Task: estimate the r2SCAN+D4 result for C$_4$S$_4$F$_6$ (P$\bar{1}$).
Answer: unit cell volume (14 atoms) 230.6 Å³